Q: What does band alignment in G0W0 (on r2SCAN's bands) give for As2GeK2(010) surface (No. 72)?
A: The surface IP (G0W0) is 3.80 eV and the G0W0 electron affinity of the most stable surface is 1.83 eV.